Computed values

## Cu6TaVSe8 in P-4m2
MACE-MPA-0 (machine-learned potential) results
unit cell volume: 369.2 Å³
number of formula units Z: 1

## CsSnF3 (cesium tin fluoride) in Pm-3m, #221
GGA-PBEsol results
volume of the unit cell (Z = 1): 104.5 Å³

## LaNbO4 in I41/amd
PET-OMAD-S+D3(BJ) (machine-learned potential) results
cell volume V: 394.0 Å³
number of formula units Z: 4

## Ge3Si6C in R3m
r²SCAN results
unit cell volume (hexagonal axes, 30 atoms): 566.2 Å³
volume per atom: 18.87 Å³

## W6AlSi in Pm-3, #200
rMS-RPBEl results
volume of the conventional unit cell: 120.7 Å³
number of atoms in the cell: 8

## Zr6FeS2 in P-62m, #189
r²SCAN results
volume of the conventional unit cell (Z = 1): 164.6 Å³

## NiCdGe8 in C222, #21
GGA-PBEsol results
unit-cell volume (Z = 2): 360.7 Å³
volume per atom: 18.04 Å³

## LaRh in P63/mmc
r²SCAN results
cell volume (Z = 2): 99.00 Å³

## GaAlP2 in R3m, #160
PET-OMat-S (machine-learned potential) results
conventional cell volume (hexagonal axes, 12 atoms): 254.7 Å³
volume per atom: 21.22 Å³

## In2AlP2Sb in P3m1, #156
r²SCAN results
unit cell volume (Z = 1): 160.7 Å³
volume per atom: 26.78 Å³

## AuAlZr2O6 in Pmm2, #25
GGA-PBEsol results
unit cell volume: 139.1 Å³
number of formula units Z: 1
volume per atom: 13.91 Å³

## GaTeBr3Cl4 in Cm, #8
r2SCAN+D4 results
unit cell volume: 613.4 Å³
number of atoms in the cell: 18